DFT results

When ordered Hf0.25Zr0.75S1.5Se0.5 [P3m1] is calculated with TM, the calculated smallest valence-to-conduction band gap at the same k-point is 0.743 eV. When Li16Ni4SiO4(PO4)7 [P1] is calculated with r2SCAN+U, the modulus of rigidity is 31 GPa and the elastic modulus is 78 GPa. When TaMn2AlB4 [Pmmm] is calculated with GGA-PBEsol, the lowest zone-center optical phonon frequency (negative if imaginary) is 166.6 1/cm. When ordered PbAl0.5Ga0.5SnH [P3m1] is calculated with DFT-LDA, the calculated band-gap energy is 0.00 eV.